First-principles data

monoclinic NaGeO(AsO₄) (space group C2/c, No. 15) by r2SCAN, harmonic -> upper-to-lower edge frequency ratio of the lowest phonon band gap (r2SCAN, 1 if no gap) 1.21, zero-point energy (r2SCAN) 75.1 meV/atom, entropy of lattice vibrations at 298 K at the r2SCAN level 140.0 J/(mol K)
LaPtGe (space group P-6m2) by r2SCAN, harmonic -> upper-to-lower edge frequency ratio of the lowest phonon band gap (r2SCAN, 1 if no gap) 1.56, zero-point energy (r2SCAN) 19.9 meV/atom, entropy of lattice vibrations at 298 K at the r2SCAN level 134.4 J/(mol K)
cubic CaIrH₃ (space group Pm3̄m, No. 221), element: Ir by r2SCAN, harmonic -> upper-to-lower edge frequency ratio of the lowest phonon band gap (r2SCAN, 1 if no gap) 2.69, zero-point energy (r2SCAN) 113.9 meV/atom, entropy of lattice vibrations at 298 K at the r2SCAN level 80.0 J/(mol K), centroid of the Ir-projected phonon DOS calculated with r2SCAN 110 cm-1, ⟨F⟩_Ir (r²SCAN) 189 N/m, r2SCAN rms vibrational amplitude of Ir per Cartesian direction at 0 K 0.0304 Å
half-Heusler ThRhSb by r2SCAN, harmonic -> upper-to-lower edge frequency ratio of the lowest phonon band gap (r2SCAN, 1 if no gap) 1, upper limit of the r2SCAN phonon spectrum 164 cm-1, lowest optical phonon frequency ω_opt(Γ) in r2SCAN (< 0 if imaginary) 116 cm-1, harmonic heat capacity at 298 K by r2SCAN 72.9 J/(mol K), centroid of the Sb-projected phonon DOS calculated with r2SCAN 127 cm-1, r2SCAN rms vibrational amplitude of Sb per Cartesian direction at 298 K 0.076 Å
triclinic Pb₇PtI₁₆ (space group P1̄, No. 2), element: Pt by r2SCAN+rVV10, harmonic -> upper-to-lower edge frequency ratio of the lowest phonon band gap (r2SCAN, 1 if no gap) 1.13, zero-point energy (r2SCAN) 13.0 meV/atom, entropy of lattice vibrations at 298 K at the r2SCAN level 1349 J/(mol K), centroid of the Pt-projected phonon DOS calculated with r2SCAN 100 cm-1, ⟨F⟩_Pt (r²SCAN) 158 N/m, r2SCAN rms vibrational amplitude of Pt per Cartesian direction at 0 K 0.0402 Å
La2Lu3Pd2Ag2 (space group I4/mmm), element: La by r2SCAN, harmonic -> upper-to-lower edge frequency ratio of the lowest phonon band gap (r2SCAN, 1 if no gap) 1, zero-point energy (r2SCAN) 14.7 meV/atom, entropy of lattice vibrations at 298 K at the r2SCAN level 459.0 J/(mol K), centroid of the La-projected phonon DOS calculated with r2SCAN 57 cm-1, ⟨F⟩_La (r²SCAN) 30 N/m, r2SCAN rms vibrational amplitude of La per Cartesian direction at 0 K 0.049 Å
orthorhombic CsK₄Cl₅ (space group Pmmn, No. 59) by r2SCAN+rVV10, harmonic -> upper-to-lower edge frequency ratio of the lowest phonon band gap (r2SCAN, 1 if no gap) 1, zero-point energy (r2SCAN) 20.9 meV/atom, entropy of lattice vibrations at 298 K at the r2SCAN level 427 J/(mol K), harmonic heat capacity at 298 K by r2SCAN 243 J/(mol K)
ZrPtSn (space group F-43m) by r2SCAN, harmonic -> upper-to-lower edge frequency ratio of the lowest phonon band gap (r2SCAN, 1 if no gap) 1.07, zero-point energy (r2SCAN) 27.9 meV/atom, entropy of lattice vibrations at 298 K at the r2SCAN level 105.6 J/(mol K)
tetragonal Li₂Cu₄AlSi (space group P4/mmm, No. 123) by r2SCAN, harmonic -> upper-to-lower edge frequency ratio of the lowest phonon band gap (r2SCAN, 1 if no gap) 1.58, zero-point energy (r2SCAN) 45.0 meV/atom, entropy of lattice vibrations at 298 K at the r2SCAN level 216.8 J/(mol K)
tetragonal K₄OBr₂ (space group I4/mmm, No. 139), element: K by r2SCAN+rVV10, harmonic -> upper-to-lower edge frequency ratio of the lowest phonon band gap (r2SCAN, 1 if no gap) 1.2, zero-point energy (r2SCAN) 22.9 meV/atom, entropy of lattice vibrations at 298 K at the r2SCAN level 310.1 J/(mol K), harmonic heat capacity at 298 K by r2SCAN 167.3 J/(mol K), centroid of the K-projected phonon DOS calculated with r2SCAN 110 cm-1, r2SCAN rms vibrational amplitude of K per Cartesian direction at 298 K 0.193 Å
NaZnNi2O4 (space group C2/m) by r2SCAN, harmonic -> upper-to-lower edge frequency ratio of the lowest phonon band gap (r2SCAN, 1 if no gap) 1, zero-point energy (r2SCAN) 60.8 meV/atom, entropy of lattice vibrations at 298 K at the r2SCAN level 152.8 J/(mol K)
PbGeO3 (space group R-3) by r2SCAN+rVV10, harmonic -> upper-to-lower edge frequency ratio of the lowest phonon band gap (r2SCAN, 1 if no gap) 1.07, zero-point energy (r2SCAN) 67.1 meV/atom, entropy of lattice vibrations at 298 K at the r2SCAN level 106.5 J/(mol K)